Simulation summary

Task: estimate the r2SCAN+rVV10 result for orthorhombic KO(111) with a hexagonal WS2(0001) overlayer.
Answer: work per unit area to separate the interface into two free surfaces 0.32 J/m², shortest interatomic distance across the interface 3.09 Å and interface dipole potential step ΔV 2.19 eV

Q: What does r2SCAN+U give for monoclinic Sr2MnMoO6?
A: The average manganese spin moment with its induced spin polarisation included is 5 Bohr magnetons.

Q: What does HSE06 give for NaAlH4 (I41/a)?
A: The theoretical bandgap is 5.8 eV.

Task: estimate the r2SCAN result for Ba4TeSe3 (I4/mmm, no. 139).
Answer: r²SCAN bandgap excluding SOC 2.21 eV

Q: What does HSE06 give for RhAuCd2In2 (P4/mmm, no. 123) ((4,4) superlattice)?
A: The enthalpy of formation is -0.3 eV/atom.

Task: estimate the HSE06 + spin-orbit coupling result for n-type carriers in Ba5Ti2N6 (P-1, no. 2).
Answer: S at carrier concentration 1e+18 cm⁻³ and T = 600 K -598 μV/K, S at carrier concentration 1e+19 cm⁻³ and T = 600 K -401 μV/K, S at carrier concentration 1e+20 cm⁻³ and T = 600 K -210 μV/K and S at carrier concentration 1e+21 cm⁻³ and T = 600 K -69 μV/K

Q: What does vdW-DF-cx give for LiFeI4 (P2/m, no. 10) ((001)-layered antiferromagnetic order) (remark: doubtful: a label or description may not fit the structure that was computed)?
A: The net magnetic moment μ is 0.0 μB per atom.

Task: estimate the r2SCAN result for CaAl2As2O7 (R32, no. 155) (calculated at 300 K).
Answer: frequency below which phonons contribute 50% of κ_L 67 cm⁻¹ and frequency below which phonons contribute 90% of κ_L 151 cm⁻¹

Q: What does HSE06 give for Na2MgS2 (Ibam, no. 72)?
A: The theoretical E_g^dir is 3.81 eV and the theoretical band-gap energy (incl. SOC) is 3.81 eV.

Q: What does r2SCAN give for ScNi4Ga (F-43m, no. 216)?
A: The bare Drude plasma energy is 3.59 eV, the lowest volume plasmon energy E_p is 14.27 eV, the plasmonic quality factor −ε_1/ε_2 at 633 nm is 0.36, the solar energy absorption of an opaque layer is 38 %, the visible transmittance T_vis at a film thickness of 10 nm is 29 % and the average interband ε₂ between 800 and 2500 nm is 54.

Task: estimate the r2SCAN+rVV10 result for Sn5Se6 (C2/m, no. 12).
Answer: minimum tin–selenium bond distance d_min 2.84 Å

Q: What does r2SCAN give for CrV2S4 (C2/m, no. 12)?
A: The plasma energy is 0.19 eV, the √⟨v_F²⟩ is 1.25 ×10⁵ m/s, the plasma frequency along the direction where it is lowest is 0.15 eV and the largest principal value of ω_p is 0.25 eV.

Q: What does r2SCAN+U give for Cr(PO4)F (P-1)?
A: The electron effective mass is 1.20 m₀.

Q: What does PBEsol give for Zn4Te3Se (P-43m, no. 215)?
A: The incompressibility is 53 GPa.

Q: What does r2SCAN give for FrNa2Cu3P2 (R-3m, no. 166)?
A: The volume is 24 Å³ per atom.

Task: estimate the r2SCAN result for La4PNS2 (P2/m, no. 10).
Answer: volume-specific absorption cross-section σ_abs/V of a small sphere in H₂O (400–700 nm) 7.9 μm²/μm³ and volume-specific absorption cross-section σ_abs/V of a small sphere in H₂O (700–1350 nm) 26 μm²/μm³

Task: estimate the r2SCAN result for HfTi2O6 (C2/m, no. 12).
Answer: mass per unit volume 5.95 g/cm^3, energy relative to competing phases 62 meV atom⁻¹ and cohesive energy 7.06 eV/atom

Task: estimate the r2SCAN+rVV10 result for glassy Si0.63La0.37O0.558N0.838 (remark: a learned potential made the glass).
Answer: dens. 4.55 g/cm^3

Q: What does EAM (force field) give for CoPd2 (Pnma, no. 62)?
A: The incompressibility is 202 GPa.

Q: What does r2SCAN+rVV10 give for the (001) Ba2Mg2P3 surface (C2/m, no. 12) (P termination above Ba and, on the other side, P termination above Mg and Ba)?
A: The surface energy γ̄ (mean of top and bottom surfaces) is 0.87 J/m² and the tensile surface stress averaged over both faces and all in-plane directions is -0.4 N/m.

Task: estimate the PBEsol result for BaAl2Se2Te2 (Cccm, no. 66) (under uniaxial strain of -2% in the [100] direction).
Answer: volume 31 Å³ per atom

Task: estimate the r2SCAN + spin-orbit coupling result for electrons in RuGa2 (Fddd) (remark: The undoped crystal's own electrons and holes change the coefficient by 10 μV/K or more up to 10¹⁸ per cm³ at 300 K, up to 10²⁰ at 600 K and up to 10²⁰ at 900 K, and the second set's often at heavier doping and lower temperature too. Those values, of which some even have their sign reversed, hang on the gap, and on giving electrons and holes the same relaxation time. HSE06 gives these bands a gap of 0.59 eV).
Answer: S at carrier concentration 1e+18 cm⁻³ and T = 600 K 162 μV/K, S at carrier concentration 1e+19 cm⁻³ and T = 600 K -68 μV/K, S at carrier concentration 1e+20 cm⁻³ and T = 600 K -346 μV/K and S at carrier concentration 1e+21 cm⁻³ and T = 600 K -174 μV/K

Q: What does r2SCAN give for YScO2Se (P21/m)?
A: The elastic stiffness constant C11 is 128 GPa, the elastic stiffness constant C12 is 40.0 GPa, the elastic stiffness constant C13 is 65.6 GPa, the elastic stiffness constant C22 is 188 GPa, the elastic stiffness constant C23 is 68.3 GPa and the elastic stiffness constant C33 is 206 GPa.

Task: estimate the HSE06 result for Mg2GeO4 (Cmc21).
Answer: theoretical bandgap 5.3 eV
When Mg2GeO4 (spinel, Fd-3m) is measured, the optical gap is 5.1 eV (film, spectroscopic ellipsometry).